compound, space group, functional, remark, enthalpy of formation [eV atom⁻¹], experimental value
Pb5MgTi2Nb2O15, No. 8, DFT (r2SCAN), -, -2.40, -
La6C2NS3, No. 12, DFT (r2SCAN), -, -1.56, -
rock-salt ThN, Fm-3m, revTPSS, -, -1.65, "formation enthalpy = -378.7 kJ/mol (cubic, 298 K)"
SrLaPt2Zn2, P-3m1, DFT (r2SCAN), -, -0.87, -
PbHg3Se4, No. 31, SevenNet-0+D3(BJ) (machine-learned potential), -, -0.21, -
Cu3CrS4, No. 121, DFT (r2SCAN), -, -0.49, -
Mg3NiO4, No. 65, DFT (r2SCAN), -, -2.52, -
BaSr3Sc2O6, C2, DFT (r2SCAN), doubtful: it includes the strain energy of another functional's geometry, -2.91, -
Cd2FePuO6, No. 148, r2SCAN+U, -, -1.96, -
MgV3O(PO4)3, P21, r2SCAN+U, -, -2.59, -
La2Mg3Ag4, Cmce, DFT (r2SCAN), -, -0.20, -
V4Au2C3, No. 164, DFT (r2SCAN), -, -0.47, -
matlockite-type BiOI, -, r2SCAN+rVV10, -, -1.10, -
Mn3Rh4Cu, No. 47, DFT (r2SCAN), -, -0.29, -
GdNp2O2Se3, No. 139, DFT (r2SCAN), -, -2.67, -
Rb2MnSbF6, No. 139, r2SCAN+U, -, -2.60, -